Simulation summary

compound, symmetry, theory, average distance from the Ru site to its 6 nearest neighbors [angstrom]
monoclinic W2RuN3, "Cm, No. 8", r2SCAN, 2.370